DFT (r2SCAN) run on Al4Gd4O11 (Pm, monoclinic), at a temperature of 300 K finished: frequency below which heat is carried in 100 nm grains (50%) = 74 cm-1, frequency below which heat is carried in 100 nm grains (90%) = 427 cm-1
r2SCAN with spin–orbit coupling run on AgCuS (Cmcm, orthorhombic) (remark: The undoped crystal's own electrons and holes change the coefficient by 10 μV/K or more up to 10¹⁹ per cm³ at 600 K and up to 10²⁰ at 900 K, and the second set's often at heavier doping and lower temperature too. Those values, of which some even have their sign reversed, hang on the gap, and on giving electrons and holes the same relaxation time. r2SCAN usually makes a gap too narrow. HSE06 gives these bands a gap of 1.04 eV) finished: undoped conductivity over relaxation time (c, 300 K) = 0.00056 ×10¹⁸ per Ω m s, undoped conductivity over relaxation time (c, 600 K) = 0.094 ×10¹⁸ per Ω m s, undoped conductivity over relaxation time (c, 900 K) = 0.70 ×10¹⁸ per Ω m s
DFT (r2SCAN) run on NaSr2DyF8 (I-4m2) finished: hole mass (in the ab plane) = 2.8 m_e, hole mass (along c) = 14 m_e
r2SCAN+rVV10 run on Rb6ScSe4 (P63mc, hexagonal) finished: states at the Fermi level = 0.14 per eV per atom
HSE12 run on As2La4TaTe (P2/m, monoclinic) (remark: without LO-TO splitting) finished: highest zone-center phonon frequency = 180 cm⁻¹
DFT (r2SCAN) run on Al4As4GaSb (Imm2, orthorhombic) finished: mean electron effective mass = 0.36 electron masses
DFT (r2SCAN) run on CrIn5Rh6 (Cmmm, orthorhombic) finished: field gradient Vzz (Cr) = 1.28 ×10²¹ V/m², field gradient's asymmetry (Cr) = 0.30, quadrupole coupling size (Cr) = 4.64 MHz, highest NQR line (Cr) = 2.36 MHz
DFT (r2SCAN) run on Ag5Ba6Pd (Cmmm, orthorhombic) finished: states at the Fermi level per eV per atom of its element (Ba 5d) = 1.11, states at the Fermi level per eV per atom of its element (Pd 4d) = 0.12, states at the Fermi level per eV per atom of its element (Ag 4d) = 0.031
DFT (r2SCAN) run on FeGe2Sc (Pbam, orthorhombic) finished: electrons per atom (filled shells, Ge 4p) = 3.0, band centre from the Fermi level (filled shells, Ge 4p) = -3.44 eV
DFT (PBEsol) run on AgCuO4Sc2 (C2/m, monoclinic), under 3 GPa finished: hole mass (harmonic mean over directions) = 1.240 m_e
DFT (r2SCAN) run on Y8Cu7MgO20 (P1) finished: magnetisation = 0.025 T
r2SCAN+rVV10 run on AsGe3P2 (C2/m, monoclinic), at a temperature of 600 K finished: lattice thermal conductivity (a) = 3.3 W/(m K), lattice thermal conductivity (b) = 18 W/(m K), lattice thermal conductivity (c) = 4.6 W/(m K)
DFT (r2SCAN) run on beta-NaFeO2-type MgN2Sn, point defect He_i (remark: in a cell of 16 atoms) finished: binding energy of one added He atom = -1.19 eV, volume that one added He atom takes up = 3.2 Å³
DFT (r2SCAN) run on BiC2SnY4 (P-6m2, hexagonal) finished: reflectance (450 nm) = 44 %, reflectance (550 nm) = 52 %, reflectance (633 nm) = 55 %, reflectance (650 nm) = 54 %
Boltzmann equation in r2SCAN run on AlAsO4 (Cmmm, orthorhombic), temperature: 300 finished: mean lattice thermal conductivity at 300 K by the Boltzmann equation in r2SCAN = 48.89 W/(m K), lattice thermal conductivity in its worst direction at 300 K by the Boltzmann equation in r2SCAN = 25.65 W/(m K), ratio of the best direction's lattice thermal conductivity to the worst's at 300 K by the Boltzmann equation in r2SCAN = 2.69, mean width of the phonons, as a share of their frequency, at 300 K by the Boltzmann equation in r2SCAN = 0.78 %, share of the lattice thermal conductivity that is tunnelling between modes at 300 K by the Boltzmann equation in r2SCAN = 0.70 %
DFT-LDA run on C18H22Al2O4Se2 (P-1, triclinic), under 3 GPa finished: calculated smallest direct gap = 3.334 eV
DFT (r2SCAN) run on Hf2InO12P3 (R-3c, rhombohedral) finished: vibrational free energy (50 K) = 86 meV/atom, vibrational free energy (100 K) = 83 meV/atom, vibrational free energy (200 K) = 72 meV/atom, vibrational free energy (298 K) = 54 meV/atom, vibrational free energy (600 K) = -33 meV/atom, vibrational free energy (1000 K) = -200 meV/atom
r2SCAN+rVV10 run on La3PtSb (Pnma) finished: nearest neighbours (La–Pt) = 2.95 Å, nearest neighbours (La–Sb) = 3.20 Å
r2SCAN+rVV10 run on Hg4SeTe3 (Pmn21, orthorhombic) finished: states at the Fermi level = 0.005 per eV per atom
r2SCAN shifted to the HSE06 gap run on Ce2KO8Pa (P2/m, monoclinic) finished: onset of direct absorption at 1 per μm = 2.95 eV, calculated onset above band gap = 0.08 eV, onset of direct absorption at 10 per μm = 3.23 eV, direct absorption at 589 nm = 0.00 per μm, efficiency of an ideal solar cell 0.5 μm thick by direct absorption = 4.7 %
DFT (r2SCAN) run on BaIn2O6Ru (Pnma, orthorhombic) finished: largest atomic moment = 1.18 μB
HSE06 with spin–orbit coupling run on La3BiO6 (R-3), holes finished: highest power factor over relaxation time (300 K) = 11 ×10¹⁰ W/(m K² s), highest power factor over relaxation time (600 K) = 12 ×10¹⁰ W/(m K² s), highest power factor over relaxation time (900 K) = 11 ×10¹⁰ W/(m K² s)
DFT (r2SCAN) run on wurtzite BeSe (P63mc), at 600 K finished: lattice thermal conductivity = 41 W/(m K), isotopically pure lattice thermal conductivity = 58 W/(m K), lattice thermal conductivity in 100 nm grains = 22 W/(m K), lattice thermal diffusivity = 18 mm²/s, isochoric heat capacity = 2.26 MJ/(m³ K), heat capacity weighted anharmonic linewidth percent of frequency = 0.73
DFT (r2SCAN) run on Ni4Au2Ge7 (C2/m) finished: colour CIELAB (L*) = 82, colour CIELAB (a*) = -1, colour CIELAB (b*) = 2, colour CIELAB (C*) = 2